Computed values

FeCoRh<sub>4</sub>Ga<sub>2</sub> [P4/mmm] | r2SCAN | ΔE<sub>hull</sub> 0.0 meV/atom | cohesive energy 5.10 eV/atom | electronic DOS g(E<sub>F</sub>) 0.18 per eV per atom | unrenormalized Sommerfeld coefficient γ<sub>0</sub> 3.28 mJ/(mol K²) | mass density 10.44 g cm⁻³
Pd<sub>4</sub>Pt<sub>5</sub>Zn<sub>4</sub> [I4/m] | r2SCAN | ΔE<sub>hull</sub> 19 meV/atom | cohesive energy 4.32 eV/atom | electronic DOS g(E<sub>F</sub>) 0.46 per eV per atom | unrenormalized Sommerfeld coefficient γ<sub>0</sub> 14.0 mJ/(mol K²) | mass density 14.6 g cm⁻³ | formation energy with SOC -0.402 eV/atom
Pb2PdUS5 (lead palladium uranium sulfide) [Cmc21] | r2SCAN | ΔE<sub>hull</sub> 99 meV/atom | cohesive energy 4.24 eV/atom | electronic DOS g(E<sub>F</sub>) 0.21 per eV per atom | unrenormalized Sommerfeld coefficient γ<sub>0</sub> 4.32 mJ/(mol K²) | mass density 6.96 g cm⁻³
Sc3AgN [Pm-3m] | r2SCAN | ΔE<sub>hull</sub> 26 meV/atom | cohesive energy 4.95 eV/atom | electronic DOS g(E<sub>F</sub>) 0.70 per eV per atom | unrenormalized Sommerfeld coefficient γ<sub>0</sub> 8.20 mJ/(mol K²) | mass density 4.93 g cm⁻³
ordered Ba<sub>0.5</sub>Ca<sub>0.5</sub>Ge [Pnma] | r2SCAN | ΔE<sub>hull</sub> 46 meV/atom | cohesive energy 3.66 eV/atom | electronic DOS g(E<sub>F</sub>) 0.24 per eV per atom | unrenormalized Sommerfeld coefficient γ<sub>0</sub> 1.12 mJ/(mol K²) | mass density 4.59 g cm⁻³
CrRh<sub>5</sub>Ga<sub>4</sub> [Pmmm] | r2SCAN | ΔE<sub>hull</sub> 32 meV/atom | cohesive energy 4.83 eV/atom | electronic DOS g(E<sub>F</sub>) 0.42 per eV per atom | unrenormalized Sommerfeld coefficient γ<sub>0</sub> 9.9 mJ/(mol K²) | mass density 10.31 g cm⁻³
MgTiPd<sub>2</sub>Cu<sub>2</sub>Al<sub>2</sub> [P-4m2] | r2SCAN | ΔE<sub>hull</sub> 56 meV/atom | cohesive energy 4.23 eV/atom | electronic DOS g(E<sub>F</sub>) 0.39 per eV per atom | unrenormalized Sommerfeld coefficient γ<sub>0</sub> 7.36 mJ/(mol K²) | mass density 6.72 g cm⁻³
TiFePd<sub>2</sub> [P4/mmm] | r2SCAN | ΔE<sub>hull</sub> 61 meV/atom | cohesive energy 4.82 eV/atom | electronic DOS g(E<sub>F</sub>) 0.49 per eV per atom | unrenormalized Sommerfeld coefficient γ<sub>0</sub> 4.64 mJ/(mol K²) | mass density 9.22 g cm⁻³
CoNi<sub>4</sub>Cu<sub>5</sub> [C2/m] | r2SCAN | ΔE<sub>hull</sub> 72 meV/atom | cohesive energy 4.21 eV/atom | electronic DOS g(E<sub>F</sub>) 0.68 per eV per atom | unrenormalized Sommerfeld coefficient γ<sub>0</sub> 16.0 mJ/(mol K²) | mass density 9.23 g cm⁻³
Sc<sub>5</sub>MgRu<sub>6</sub> [Immm] | r2SCAN | ΔE<sub>hull</sub> 60 meV/atom | cohesive energy 5.40 eV/atom | electronic DOS g(E<sub>F</sub>) 0.97 per eV per atom | unrenormalized Sommerfeld coefficient γ<sub>0</sub> 27.4 mJ/(mol K²) | mass density 7.37 g cm⁻³
Zr2Ru6C [Fm-3m] | r2SCAN | ΔE<sub>hull</sub> 44 meV/atom | cohesive energy 6.65 eV/atom | electronic DOS g(E<sub>F</sub>) 0.69 per eV per atom | unrenormalized Sommerfeld coefficient γ<sub>0</sub> 14.58 mJ/(mol K²) | mass density 10.44 g cm⁻³
Th<sub>2</sub>Ru<sub>2</sub>Tl [Cmmm] | r2SCAN | ΔE<sub>hull</sub> 0.0 meV/atom | cohesive energy 5.79 eV/atom | electronic DOS g(E<sub>F</sub>) 0.69 per eV per atom | unrenormalized Sommerfeld coefficient γ<sub>0</sub> 8.10 mJ/(mol K²) | mass density 12.08 g cm⁻³ | formation energy with SOC -0.498 eV/atom
ScZr<sub>12</sub>Al<sub>3</sub> [P4/mmm] | r2SCAN | ΔE<sub>hull</sub> 31 meV/atom | cohesive energy 5.40 eV/atom | electronic DOS g(E<sub>F</sub>) 1.01 per eV per atom | unrenormalized Sommerfeld coefficient γ<sub>0</sub> 37.9 mJ/(mol K²) | mass density 5.86 g cm⁻³
Pd7AgTe2 [I4/mmm] | r2SCAN | ΔE<sub>hull</sub> 43 meV/atom | cohesive energy 3.80 eV/atom | electronic DOS g(E<sub>F</sub>) 0.53 per eV per atom | unrenormalized Sommerfeld coefficient γ<sub>0</sub> 12.6 mJ/(mol K²) | mass density 10.22 g cm⁻³ | formation energy with SOC -0.184 eV/atom
PtGe<sub>2</sub> [P-1] | r2SCAN | ΔE<sub>hull</sub> 116 meV/atom | cohesive energy 4.70 eV/atom | electronic DOS g(E<sub>F</sub>) 0.27 per eV per atom | unrenormalized Sommerfeld coefficient γ<sub>0</sub> 1.89 mJ/(mol K²) | mass density 10.51 g cm⁻³ | formation energy with SOC -0.212 eV/atom
Bi<sub>9</sub>I<sub>2</sub> [P2<sub>1</sub>/m] | r2SCAN+rVV10 | ΔE<sub>hull</sub> 12 meV/atom | cohesive energy 2.46 eV/atom | electronic DOS g(E<sub>F</sub>) 0.26 per eV per atom | unrenormalized Sommerfeld coefficient γ<sub>0</sub> 6.7 mJ/(mol K²) | mass density 8.69 g cm⁻³ | formation energy with SOC -0.112 eV/atom
FeNi6Rh2 [C2/m] | r2SCAN | ΔE<sub>hull</sub> 21 meV/atom | cohesive energy 4.87 eV/atom | electronic DOS g(E<sub>F</sub>) 0.86 per eV per atom | unrenormalized Sommerfeld coefficient γ<sub>0</sub> 18.36 mJ/(mol K²) | mass density 9.79 g cm⁻³
Y3Mg3Pt2Ga [P-62m] | r2SCAN | ΔE<sub>hull</sub> 58 meV/atom | cohesive energy 4.34 eV/atom | electronic DOS g(E<sub>F</sub>) 0.73 per eV per atom | unrenormalized Sommerfeld coefficient γ<sub>0</sub> 15.48 mJ/(mol K²) | mass density 6.82 g cm⁻³ | formation energy with SOC -0.806 eV/atom
Y<sub>2</sub>ZnIn<sub>2</sub> [C2/m] | r2SCAN | ΔE<sub>hull</sub> 33 meV/atom | cohesive energy 3.47 eV/atom | electronic DOS g(E<sub>F</sub>) 0.44 per eV per atom | unrenormalized Sommerfeld coefficient γ<sub>0</sub> 5.20 mJ/(mol K²) | mass density 6.35 g cm⁻³
Zr<sub>3</sub>RuIr<sub>2</sub>Ga<sub>3</sub> [P-62m] | r2SCAN | ΔE<sub>hull</sub> 0.0 meV/atom | cohesive energy 5.99 eV/atom | electronic DOS g(E<sub>F</sub>) 0.54 per eV per atom | unrenormalized Sommerfeld coefficient γ<sub>0</sub> 11.34 mJ/(mol K²) | mass density 10.57 g cm⁻³ | formation energy with SOC -0.862 eV/atom
C<sub>28</sub>H<sub>26</sub>FeN<sub>4</sub>O<sub>18</sub> [P-1] | r2SCAN+rVV10 | ΔE<sub>hull</sub> 178 meV/atom | cohesive energy 5.12 eV/atom | electronic DOS g(E<sub>F</sub>) 0.11 per eV per atom | unrenormalized Sommerfeld coefficient γ<sub>0</sub> 20.8 mJ/(mol K²) | mass density 1.86 g cm⁻³
ErNiGe2 [Immm] | r2SCAN | ΔE<sub>hull</sub> 0.0 meV/atom | electronic DOS g(E<sub>F</sub>) 0.35 per eV per atom | unrenormalized Sommerfeld coefficient γ<sub>0</sub> 3.28 mJ/(mol K²) | mass density 9.01 g cm⁻³
BaMg<sub>3</sub>Pt<sub>2</sub> [C2/m] | r2SCAN | ΔE<sub>hull</sub> 25 meV/atom | cohesive energy 3.81 eV/atom | electronic DOS g(E<sub>F</sub>) 0.32 per eV per atom | unrenormalized Sommerfeld coefficient γ<sub>0</sub> 4.56 mJ/(mol K²) | mass density 7.14 g cm⁻³ | formation energy with SOC -0.691 eV/atom
CrCu<sub>3</sub>Au<sub>12</sub> [P4/mmm] | r2SCAN | ΔE<sub>hull</sub> 23 meV/atom | cohesive energy 3.54 eV/atom | electronic DOS g(E<sub>F</sub>) 0.31 per eV per atom | unrenormalized Sommerfeld coefficient γ<sub>0</sub> 11.7 mJ/(mol K²) | mass density 16.54 g cm⁻³ | formation energy with SOC -0.040 eV/atom
Zr2Cu [I4/mmm] | r2SCAN | ΔE<sub>hull</sub> 0.0 meV/atom | cohesive energy 5.22 eV/atom | electronic DOS g(E<sub>F</sub>) 0.53 per eV per atom | unrenormalized Sommerfeld coefficient γ<sub>0</sub> 3.78 mJ/(mol K²) | mass density 7.05 g cm⁻³
Mg<sub>8</sub>NiPt<sub>2</sub> [C2/m] | r2SCAN | ΔE<sub>hull</sub> 59 meV/atom | cohesive energy 3.12 eV/atom | electronic DOS g(E<sub>F</sub>) 0.36 per eV per atom | unrenormalized Sommerfeld coefficient γ<sub>0</sub> 9.2 mJ/(mol K²) | mass density 5.37 g cm⁻³ | formation energy with SOC -0.410 eV/atom
La<sub>4</sub>C<sub>2</sub>Br<sub>5</sub> [Immm] | r2SCAN+rVV10 | ΔE<sub>hull</sub> 0.0 meV/atom | cohesive energy 5.31 eV/atom | electronic DOS g(E<sub>F</sub>) 0.18 per eV per atom | unrenormalized Sommerfeld coefficient γ<sub>0</sub> 4.6 mJ/(mol K²) | mass density 5.43 g cm⁻³
Mg<sub>2</sub>Pd<sub>2</sub>Al [Immm] | r2SCAN | ΔE<sub>hull</sub> 77 meV/atom | cohesive energy 3.69 eV/atom | electronic DOS g(E<sub>F</sub>) 0.37 per eV per atom | unrenormalized Sommerfeld coefficient γ<sub>0</sub> 4.35 mJ/(mol K²) | mass density 5.54 g cm⁻³
MgIrGe [P4/nmm] | r2SCAN | ΔE<sub>hull</sub> 60 meV/atom | cohesive energy 4.71 eV/atom | electronic DOS g(E<sub>F</sub>) 0.41 per eV per atom | unrenormalized Sommerfeld coefficient γ<sub>0</sub> 2.94 mJ/(mol K²) | mass density 9.34 g cm⁻³ | formation energy with SOC -0.452 eV/atom
Sc2Au2Ga [P4/mbm] | r2SCAN | ΔE<sub>hull</sub> 86 meV/atom | cohesive energy 4.29 eV/atom | electronic DOS g(E<sub>F</sub>) 0.56 per eV per atom | unrenormalized Sommerfeld coefficient γ<sub>0</sub> 6.60 mJ/(mol K²) | mass density 9.48 g cm⁻³ | formation energy with SOC -0.774 eV/atom
Ca16Mg3Sn13 [Amm2] | r2SCAN | ΔE<sub>hull</sub> 19 meV/atom | cohesive energy 3.23 eV/atom | electronic DOS g(E<sub>F</sub>) 0.33 per eV per atom | unrenormalized Sommerfeld coefficient γ<sub>0</sub> 24.6 mJ/(mol K²) | mass density 4.10 g cm⁻³ | formation energy with SOC -0.710 eV/atom
Mo2RhPt [Pmm2] | r2SCAN | ΔE<sub>hull</sub> 0.0 meV/atom | cohesive energy 5.89 eV/atom | electronic DOS g(E<sub>F</sub>) 0.53 per eV per atom | unrenormalized Sommerfeld coefficient γ<sub>0</sub> 5.00 mJ/(mol K²) | mass density 13.76 g cm⁻³ | formation energy with SOC -0.289 eV/atom